Formula & Space group & Theory & Result \\
\hline
UCu2Si2 & I4/mmm & r²SCAN & conventional cell volume 158.5 Å³; number of formula units Z 2 \\
cubic YThMn$_{4}$ & F$\bar{4}$3m, #216 & r²SCAN & conventional cell volume (Z = 4) 481.9 Å³ \\
tetragonal NbP & I4$_{1}$md, #109 & LDA & conventional cell volume 124.1 Å³; number of atoms in the cell 8 \\
cubic La$_{3}$GaN & Pm$\bar{3}$m, #221 & r2SCAN+rVV10 & conventional cell volume (5 atoms) 128.8 Å³ \\